DFT results

Task: estimate the r²SCAN+U result for La2CrO2Br4 (space group P-1).
Answer: net moment 0.00 μB/formula unit

Task: estimate the r²SCAN result for KGdO2 (space group R-3m) (remark: other calculations of this phase find no net moment).
Answer: net magnetic moment per formula unit 7.0 μB